Computed values

r2SCAN gives Sc₂Ir₂B (Pmmm) a magnetization M of 0.00 μB per atom.
r²SCAN+rVV10 predicts that KCu₂TcCl₈ (P-1) has a magnetization M of 0.00 μB per atom.
r2SCAN gives K7Sc2In7O16 (R3m) a magnetization M of 0.00 μB per atom.
HISS predicts that Mn₂Fe₃Pd₂Ni₃ (P4/mmm) (keeping the Mn₂Fe₃Co₂Ni₃ lattice) has a magnetization M of 1.90 μB per atom.
HSEsol predicts that hcp Co (P63/mmc) (+2% uniaxial strain along [1-100]) (remark: doubtful: the cells may differ in a second way, such as a distortion that only some of them made, so their differences needn't come from the stated change) has a magnetization M of 2.03 μB per atom. When unstrained Co (hcp, P63/mmc) is measured, the saturation moment per atom is 1.7 μB.
HISS predicts that Ti₂FeNi₉ (P4/mmm) has a magnetization M of 0.50 μB per atom.
r²SCAN+U+rVV10 gives TlCo2Br6 (C2/c) a magnetization M of 0.00 μB per atom.
HSE06+D3 predicts that MgZnC₈O₈N₁₂H₂₀Cl₄ (P-1) has a magnetization M of 0.00 μB per atom.
r2SCAN gives BaLaSbO5 (P212121) a magnetization M of 0.00 μB per atom.
r2SCAN predicts that Rh₃Si₅ (P2₁/c) has a magnetization M of 0.00 μB per atom.
r2SCAN predicts that HgCdO₂ (C2/m) has a magnetization M of 0.00 μB per atom.
r²SCAN+U gives CrWO₄ (Cmmm) a magnetization M of 0.67 μB per atom.
r2SCAN predicts that NiIr₃Sb₁₂ (R-3) has a magnetization M of 0.00 μB per atom.
HSE06 predicts that 2H-LiTaSe₂ has a magnetization M of 0.00 μB per atom.
r2SCAN gives Fe5Ni (Cmmm) a magnetization M of 2.44 μB per atom.
r2SCAN gives Lu₂FeCoC₂ (P4₂/mcm) a magnetization M of 0.00 μB per atom.
HSE06 gives BeAlB (F-43m) a magnetization M of 0.00 μB per atom.
r²SCAN+rVV10 gives Co2Si (Fm-3m) (-1% biaxial strain in the (001) plane) a magnetization M of 0.25 μB per atom.
r2SCAN predicts that Fr₂SbF₈ (C2/m) has a magnetization M of 0.09 μB per atom.
r²SCAN0 gives MgGaF₅ (C2/c) a magnetization M of 0.00 μB per atom.
r²SCAN+U+rVV10 gives Cs2NaCoCl6 (Immm) a magnetization M of 0.00 μB per atom.
r2SCAN predicts that La₄Au₃In (Pmm2) has a magnetization M of 0.04 μB per atom.
HSE06 predicts that C₅₁S (R3) has a magnetization M of 0.00 μB per atom.
HSE06 gives Ca3Fe2O5I2 (I4/mmm) a magnetization M of 0.83 μB per atom.